Calculated properties

Ba2YbSbO6 (space group Fm-3m) / MACE-MPA-0+D3(BJ) (machine-learned potential) / volume of the unit cell (40 atoms) 612.6 Å³ / volume per atom 15.32 Å³
CoGa2VTe6 (space group P3m1) / r2SCAN+rVV10 / unit cell volume 279.3 Å³ / number of atoms in the cell 10
Mo2S3Se (space group P3m1) / GFN1-xTB (tight binding) (remark: doubtful: it relaxed to a cell whose proportions differ from the given one's by over 8%) / conventional cell volume 110.7 Å³ / number of formula units Z 1
YReRh2Si2 (space group Cmmm) / optB88-vdW / cell volume V 199.2 Å³ / number of formula units Z 2 / volume per atom 16.60 Å³
In2S (space group P63/mmc) / r2SCAN / volume of the unit cell (Z = 2) 155.3 Å³ / volume per atom 25.88 Å³
ordered Hf0.5Zr0.5Se2 (space group P-4m2) / MACE-MPA-0 (machine-learned potential) / volume of the conventional unit cell 144.9 Å³ / number of atoms in the cell 6
Y2AgHg (space group Fm-3m) / r2SCAN / conventional cell volume (Z = 4) 393.8 Å³
CrNbS4 (space group Cmmm) / LDA / cell volume 213.5 Å³ / number of atoms in the cell 12
Ta2TiMo9 (space group Immm) / PBEsol / cell volume (Z = 2) 375.1 Å³ / volume per atom 15.63 Å³
Cr3Si (space group Pm-3n) / PET-OMATPES (a learned potential that was trained on r2SCAN), at its own relaxed structure and not DFT's / cell volume V (Z = 2) 90.16 Å³ / volume per atom 11.27 Å³
Ga2CS (space group I-42d) / PBEsol (remark: doubtful: two programs disagree under PBEsol) / unit cell volume 250.4 Å³ / number of atoms in the cell 16
ordered Ga0.25Al0.75N (space group P-43m) / MS2 / volume of the conventional unit cell (8 atoms) 84.57 Å³ / volume per atom 10.57 Å³
NaBa2ScO4 (space group P4/mmm) / r2SCAN / unit cell volume (8 atoms) 149.5 Å³
KGaSe2 (space group C2/c) / r2SCAN+rVV10 / unit cell volume 465.1 Å³ / number of formula units Z 4
TiCu (space group Pmma) / PBEsol (remark: doubtful: it relaxed to a cell whose proportions differ from the given one's by over 8%) / cell volume V 54.67 Å³ / number of formula units Z 2
FrCu3S2 (space group P-3m1) / PET-MAD-S 1.6 (machine-learned potential) (remark: doubtful: it relaxed to a cell whose proportions differ from the given one's by over 8%) / cell volume V 171.6 Å³ / number of formula units Z 1 / volume per atom 28.60 Å³